Q: What does r2SCAN give for Au₂NbGa (No. 123)?
A: The lightness (L*) is 81, the CIELAB red-green coordinate a* is -1, the b* value is 1 and the C* (CIELAB color) is 1.

Task: estimate the r2SCAN result for CoRuP (No. 216).
Answer: lightness (L*) 79, CIELAB red-green coordinate a* -1, b* value 11 and C* (CIELAB color) 11

Task: estimate the r2SCAN result for YGa₄ (No. 11).
Answer: lightness (L*) 81, CIELAB red-green coordinate a* 1, b* value -2 and C* (CIELAB color) 2

Task: estimate the r2SCAN result for Au₃InSn₂ (No. 139).
Answer: lightness (L*) 94, CIELAB red-green coordinate a* -1, b* value 0.00 and C* (CIELAB color) 1